{"formula": "W2MoSi2C5", "sg": "P3m1, #156", "xc": "HSE12", "calculated band gap [eV]": 0.00}
{"formula": "Rb2KFeOF5", "sg": "I4mm, #107", "xc": "r²SCAN+U", "calculated band gap [eV]": 2.00}
{"formula": "PmPuO4", "sg": "R-3m, #166", "xc": "r²SCAN+U", "remark": "4f levels left out", "calculated band gap [eV]": 1.35}
{"formula": "IrAsTe", "sg": "P213, #198", "case": "start: r²SCAN", "xc": "GW (G0W0 from r²SCAN)", "calculated band gap [eV]": 1.28}
{"formula": "Sn5O6", "sg": "P21/c, #14", "xc": "hybrid DFT (HSE06)", "calculated band gap [eV]": 2.13}
{"formula": "Al2RuO6", "sg": "P42/mnm, #136", "xc": "DFT (r2SCAN)", "calculated band gap [eV]": 0.00}
{"formula": "BaAu2GaAl(100)", "sg": "P4/nmm, #129", "case": "6.9 Å slab", "xc": "HISS", "calculated band gap [eV]": 0.00}
{"formula": "Nb3Al2O", "sg": "P4132, #213", "xc": "DFT (r2SCAN)", "calculated band gap [eV]": 0.00}
{"formula": "Ga3Al3P2Sb4", "sg": "P3m1, #156", "xc": "hybrid DFT (HSE06)", "calculated band gap [eV]": 0.22}
{"formula": "anatase-type TaNO", "case": "under biaxial strain of -4.5% in the (001) plane, other dimensions fixed", "xc": "LC-ωPBE", "calculated band gap [eV]": 8.02, "experimental value": "unstrained TaNO (P21/c): band gap 2.5 eV (approximate value)"}
{"formula": "CoPSe(001)", "sg": "Pbca, #61", "case": "11.1 Å slab", "xc": "WC", "calculated band gap [eV]": 0.33}
{"formula": "Li2SrPaF8", "sg": "I-4, #82", "xc": "hybrid DFT (HSE06)", "calculated band gap [eV]": 3.37}
{"formula": "Sr2Cu2CoAlO7", "sg": "Ima2, #46", "xc": "hybrid DFT (HSE06)", "calculated band gap [eV]": 3.31}
{"formula": "Li2UNpN4", "sg": "I-4m2, #119", "xc": "hybrid DFT (HSE06)", "calculated band gap [eV]": 2.01}
{"formula": "TiTa3Nb6", "sg": "P21/m", "xc": "DFT (r2SCAN)", "calculated band gap [eV]": 0.00}
{"formula": "BeZnSnSiAs4", "sg": "I-4, #82", "xc": "DFT (LDA)", "calculated band gap [eV]": 0.52}